Computed values

[anisotropic Eliashberg theory in r2SCAN] V3GaC (Cmcm): anisotropic Migdal–Eliashberg critical temperature T_c (r²SCAN, SOC-corrected where applicable) = 2.3 K
[anisotropic Eliashberg theory in r2SCAN] Zr2MoTc3 (P6_3/mmc), spin-orbit: if heavy: anisotropic Migdal–Eliashberg critical temperature T_c (r²SCAN, SOC-corrected where applicable) = 19.2 K